First-principles data

BPS3 in P2_13
functional: DFT (r2SCAN)
energy of formation: -0.35 eV per atom

ZrRuTe in F-43m, temperature: 300
functional: DFT (r2SCAN)
share of the heat-carrying phonons' scattering that is by four-phonon collisions at 300 K by the Boltzmann equation in r2SCAN: 5 %
free path beyond which half of the heat is carried at 300 K by the Boltzmann equation in r2SCAN: 53.4 nm